Calculated properties

Task: estimate the LDA result for monoclinic CdCl4Ti2 (No. 12) (lattice fixed to that of Ti2CdBr4).
Answer: calculated energy band gap 0.00 eV

Task: estimate the r²SCAN result for SrNb2O6 (C2/m).
Answer: hole effective mass at 4° from the normal to the ab plane 1.5 m_e, hole effective mass at 4° from the a axis 2.0 m_e and effective hole mass parallel to b 11 m_e

Task: estimate the r²SCAN result for monoclinic AuBaNaSe2 (No. 13).
Answer: orientationally averaged effective hole mass (harmonic average) 0.723 m_e

Task: estimate the r²SCAN with HSE06 band edges result for the H_i defect in cubic CoH6KSr (No. 216) (in equilibrium with the competing phases the host would decompose into).
Answer: defect formation enthalpy with the Fermi energy at midgap 0.72 eV

Q: What does r²SCAN give for a neutral In vacancy in LaIrIn5 (P4/mmm) (site 4i at 0 0.5 0.31, In-rich)?
A: The E_f is 1.20 eV.

Q: What does r²SCAN give for monoclinic Be2Se3Zn (No. 9)?
A: The elastic constant C44 is 40.7 GPa, the elastic constant C55 is 39.8 GPa, the elastic constant C66 is 49.6 GPa, the elastic constant C15 is 13.2 GPa, the elastic constant C25 is -12.4 GPa and the elastic constant C35 is 0.8 GPa.

Task: estimate the r²SCAN result for tetragonal AuRuY2 (No. 123).
Answer: EFG Vzz (Y) -0.04 ×10²¹ V/m², EFG Vzz (Ru) 5.43 ×10²¹ V/m², asymmetry parameter of the electric field gradient at Ru 0.00, magnitude of CQ(Ru) 60.4 MHz and highest Ru NQR frequency 18.1 MHz

Task: estimate the optB86b-vdW result for a (100)-oriented tetragonal AlIr2TiY surface (No. 119) (8.0-Å-thick slab).
Answer: WF 3.99 eV

Task: estimate the HSE06 result for the C_O-Si_Ga complex in β-Ga2O3 (No. 12) (remark: C_O–Si_Ga(+5) may not be converged).
Answer: (+5/+1) transition level above the valence band 2.11 eV and (+5/+1) transition level below the conduction band 2.07 eV

Q: What does r²SCAN give for monoclinic Co3Fe2Pt4 (No. 12)?
A: The magnetization M is 1.53 Bohr magnetons per atom.

Q: What does PET-OMat-S (machine-learned potential) give for cubic antiperovskite CuNNi3?
A: The formation energy from the elements is -0.02 eV atom⁻¹.

Q: What does r²SCAN give for Sr2YNbO6 (P21/c)?
A: The Fröhlich α for holes is 8.6 and the Fröhlich coupling constant αe is 2.8.

Q: What does r²SCAN give for Ca3Ta2O8 (C2/c)?
A: The elastic constant C44 is 48.7 GPa, the elastic constant C55 is 65.7 GPa, the elastic constant C66 is 45.9 GPa, the elastic constant C15 is -23.8 GPa, the elastic constant C25 is 18.5 GPa and the elastic constant C35 is -1.5 GPa.

Task: estimate the r²SCAN result for a (100)-oriented tetragonal CuIr8 surface (No. 139) (12.1-Å-thick slab).
Answer: DOS near EF (about ±0.2 eV) 1.298 states/eV per atom

Task: estimate the r²SCAN+rVV10 result for monoclinic C2HAg2ClN2S2 (No. 14).
Answer: Ag 4d PDOS per atom integrated over occupied states 9.9, DOS-weighted average of E − E_VBM over occupied Ag 4d states -2.68 eV, C 2p PDOS per atom integrated over occupied states 2.4, DOS-weighted average of E − E_VBM over occupied C 2p states -6.32 eV, N 2p PDOS per atom integrated over occupied states 3.4 and DOS-weighted average of E − E_VBM over occupied N 2p states -5.79 eV

Q: What does r²SCAN give for a (101)-oriented tetragonal AgLaOS surface (No. 129) (terminated by La over AgO)?
A: The perpendicular relaxation of the outermost lanthanum atoms away from the slab's central plane is -0.19 Å.